Simulation summary

Task: estimate the r2SCAN result for Rb2NaAl3F12 in P21/m, no. 11.
Answer: b-axis hole mass mh,b 20 mₑ and hole effective mass at 22° from the normal to the bc plane 28 mₑ

Task: estimate the r²SCAN+rVV10 result for C11H13N3O8 in P-1, no. 2.
Answer: hole effective mass along [100] 1.5 mₑ and m* of holes at 4° from the c-axis 22 mₑ

Task: estimate the r²SCAN+rVV10 result for MgMnSe2 in Pna21, no. 33.
Answer: b-axis hole mass mh,b 0.68 mₑ, effective hole mass along the crystallographic c axis 4.6 mₑ and hole effective mass along [100] 23 mₑ

Q: What does r2SCAN give for ZnPtTeO6 in P42nm, no. 102?
A: The mh (∥ ab) is 5.2 mₑ and the effective hole mass along the crystallographic c axis is 4.8 mₑ.

Task: estimate the r²SCAN+rVV10 result for SrAuScTe3 in P21/m, no. 11.
Answer: b-axis hole mass mh,b 0.13 mₑ, hole effective mass at 20° from the normal to the bc plane 0.82 mₑ and hole effective mass along a direction 13° from [10−1] 1.4 mₑ

Task: estimate the r²SCAN+rVV10 result for CdIn4P4Se in R3m, no. 160.
Answer: mh (∥ ab) 0.48 mₑ and effective hole mass along the crystallographic c axis 6.4 mₑ

Task: estimate the r2SCAN result for Cs2LiCuF6 in P-3m1, no. 164.
Answer: mh (∥ ab) 38 mₑ and effective hole mass along the crystallographic c axis 32 mₑ

Task: estimate the r²SCAN+rVV10 result for C14H15BrN2O4 in P21, no. 4.
Answer: hole effective mass along [100] 3.5 mₑ and b-axis hole mass mh,b 12 mₑ

Q: What does r2SCAN give for Na2Cr2US6 in C2/m?
A: The hole band mass in a direction inclined at 3° to [100] is 1.6 mₑ, the b-axis hole mass mh,b is 11 mₑ and the hole effective mass mh* at 3° from the (001) normal is 11 mₑ.

Q: What does r²SCAN+U give for ilmenite-type NiMnO3?
A: The mh (∥ ab) is 2.1 mₑ and the effective hole mass along the crystallographic c axis is 1.6 mₑ.

Q: What does r2SCAN give for CaRu(BO3)2 in R-3, no. 148?
A: The mh (∥ ab) is 9.7 mₑ and the effective hole mass along the crystallographic c axis is 8.1 mₑ.

Task: estimate the r²SCAN+U result for Ca2MgCr2O8·2H2O in P-1, no. 2.
Answer: hole effective mass along a direction 20° from [110] 3.7 mₑ, m* of holes at 16° from the c-axis 11 mₑ and hole effective mass along a direction 9° from [1−10] 28 mₑ